silver lead fluoride AgPbF6 (P-1, no. 2) / r2SCAN / cell volume V (8 atoms) 122.6 Å³ / volume per atom 15.32 Å³
nitrosyl fluoride (P212121, no. 19) / r²SCAN+D3(BJ) (remark: doubtful: it relaxed to a cell whose proportions differ from the given one's by over 8%) / unit cell volume (12 atoms) 168.3 Å³ / volume per atom 14.02 Å³